DFT results

GdSI (Pmmn) | r2SCAN+D3 | formation energy from the elements -2.04 eV/atom